DFT results

Formula & Symmetry & Case & Method & Volume [Å³ per atom] \\
\hline
CsThBr$_5$ & C2/c & - & r2SCAN+rVV10 & 38.3 \\
TaHfMo2P4 & Pmm2 & - & r2SCAN+SOC & 15.6 \\
Na$_2$PtC$_6$N$_6$ & P$\bar{3}$1m & biaxially strained by +1.5% in the (0001) plane & r2SCAN meta-GGA & 17.1 \\
La$_3$Ni$_2$Ru$_4$ & P$\bar{1}$ & - & r2SCAN meta-GGA & 18.0 \\